{"compound": "tetragonal Ba₂CoSbO₆", "space_group": "I4/mmm", "method": "r²SCAN+U shifted to the HSE06 gap", "refractive index at long wavelengths": 2.18, "electronic permittivity": 4.73, "refractive index at 589 nm": 2.31, "birefringence at long wavelengths": 0.242, "birefringence at 589 nm": 0.353, "Abbe number": 9.1}
{"compound": "elpasolite Cs₂LiCeCl₆", "method": "r²SCAN+U shifted to the HSE06 gap", "refractive index at long wavelengths": 1.62, "electronic permittivity": 2.62, "refractive index at 589 nm": 1.63, "Abbe number": 62, "onset of direct absorption at 1 per μm [eV]": 6.16, "theoretical onset above band gap [eV]": 1.33}
{"compound": "trigonal RbK₂GdNb₂O₈", "space_group": "P3̄m1", "method": "r²SCAN shifted to the HSE06 gap", "refractive index at long wavelengths": 1.78, "electronic permittivity": 3.18, "refractive index at 589 nm": 1.81, "birefringence at long wavelengths": 0.067, "birefringence at 589 nm": 0.071, "Abbe number": 39}
{"compound": "tetragonal ordered Rb₀.₅Na₀.₅MgAs", "space_group": "P4mm", "method": "r²SCAN+rVV10 shifted to the HSE06 gap", "refractive index at long wavelengths": 2.61, "electronic permittivity": 6.82, "refractive index at 589 nm": 3.02, "birefringence at long wavelengths": 0.008, "birefringence at 589 nm": 0.254, "onset of direct absorption at 1 per μm [eV]": 1.59}
{"compound": "triclinic CsZrPS₅", "space_group": "P1̄", "method": "r²SCAN+rVV10 shifted to the HSE06 gap", "refractive index at long wavelengths": 2.23, "electronic permittivity": 4.97, "refractive index at 589 nm": 2.37, "birefringence at long wavelengths": 0.165, "birefringence at 589 nm": 0.233, "Abbe number": 10}
{"compound": "monoclinic LiCeO₂", "space_group": "P2₁/c", "method": "r²SCAN+U shifted to the HSE06 gap", "refractive index at long wavelengths": 1.99, "electronic permittivity": 3.97, "refractive index at 589 nm": 2.05, "birefringence at long wavelengths": 0.018, "birefringence at 589 nm": 0.042, "Abbe number": 16}
{"compound": "orthorhombic In₆Br₅Cl", "space_group": "Immm", "method": "r²SCAN+rVV10 shifted to the HSE06 gap", "refractive index at long wavelengths": 2.68, "electronic permittivity": 7.18, "refractive index at 589 nm": 2.90, "birefringence at long wavelengths": 0.004, "birefringence at 589 nm": 0.006, "onset of direct absorption at 1 per μm [eV]": 1.44}
{"compound": "monoclinic Tl₂CeUS₄", "space_group": "P2/m", "method": "r²SCAN+rVV10 shifted to the HSE06 gap", "refractive index at long wavelengths": 2.78, "electronic permittivity": 7.75, "refractive index at 589 nm": 2.69, "birefringence at long wavelengths": 0.226, "birefringence at 589 nm": 0.521, "onset of direct absorption at 1 per μm [eV]": 1.52}
{"compound": "monoclinic BiSnF₅", "space_group": "Cm", "method": "r²SCAN shifted to the HSE06 gap", "refractive index at long wavelengths": 1.83, "electronic permittivity": 3.34, "refractive index at 589 nm": 1.87, "birefringence at long wavelengths": 0.064, "birefringence at 589 nm": 0.070, "Abbe number": 28}
{"compound": "tetragonal Rb₂GeBr₂F₄", "space_group": "I4/mmm", "method": "r²SCAN+rVV10 shifted to the HSE06 gap", "refractive index at long wavelengths": 1.56, "electronic permittivity": 2.43, "refractive index at 589 nm": 1.58, "birefringence at long wavelengths": 0.101, "birefringence at 589 nm": 0.113, "Abbe number": 47}
{"compound": "orthorhombic Ba₃TeS₂", "space_group": "Immm", "method": "r²SCAN+rVV10 shifted to the HSE06 gap", "refractive index at long wavelengths": 2.20, "electronic permittivity": 4.84, "refractive index at 589 nm": 2.35, "birefringence at long wavelengths": 0.009, "birefringence at 589 nm": 0.019, "onset of direct absorption at 1 per μm [eV]": 2.72}
{"compound": "monoclinic Rb₃Sr₂PtO₆", "space_group": "C2/m", "method": "r²SCAN shifted to the HSE06 gap", "refractive index at long wavelengths": 2.38, "electronic permittivity": 5.68, "refractive index at 589 nm": 1.61, "birefringence at long wavelengths": 0.652, "birefringence at 589 nm": 0.981, "onset of direct absorption at 1 per μm [eV]": 1.27}